Calculated properties

| Compound | Theory | Remark | Result |
|---|---|---|---|
| nickel carbide (01-12) (R-3c)/strontium tungstate (101) (I4<sub>1</sub>/a) interface | r2SCAN+rVV10 with HSE06 band edges | this method failed a lab check: a barrier's change between two metals on one substrate | Φ<sub>Bn</sub> 1.43 eV; Φ<sub>Bp</sub> 4.52 eV |
| amorphous BeO on SiGe | r2SCAN with hybrid band edges | a learned potential made the glass; this method failed its lab check | CBO (BeO − SiGe) 3.646 eV; VBO (SiGe − BeO) 3.808 eV |
| palladium monosilicide (101) (Pnma)/digallium pentatelluride (100) (I4/m) interface | r2SCAN+rVV10 with HSE06 band edges | this method failed a lab check: a barrier's change between two metals on one substrate | Φ<sub>Bn</sub> 1.29 eV; Φ<sub>Bp</sub> 0.20 eV |
| amorphous NbTaO<sub>5</sub> on top of 4H-SiC | r2SCAN with hybrid band edges | a learned potential made the glass; this method failed a lab check: barrier for electrons | CBO (NbTaO<sub>5</sub> − 4H-SiC) 0.0540 eV |